Crystal	Symmetry	Functional	Density [g/cm³]	Energy above competing phases [meV/atom]	Cohesive energy [eV/atom]
Sc4C3	I-43d	r2SCAN+rVV10	3.87	-57	6.38